DFT results

- rhombohedral LuNaO₆P₂ (R3, no. 146): SevenNet-l3i5 (machine-learned potential) (remark: doubtful: it relaxed to a cell whose proportions differ from the given one's by over 8%) volume of the unit cell (hexagonal axes) 484.7 Å³, number of formula units Z 3
- rock-salt TiN (Fm-3m): GFN1-xTB (tight binding) unit cell volume 73.50 Å³, number of formula units Z 4, volume per atom 9.187 Å³
- Mg4Pd3Cu (Cmmm): r2SCAN meta-GGA volume of the conventional unit cell (32 atoms) 499.9 Å³
- tetragonal As₂FeKMn (I4̄m2, no. 119): r2SCAN meta-GGA unit cell volume (Z = 2) 227.6 Å³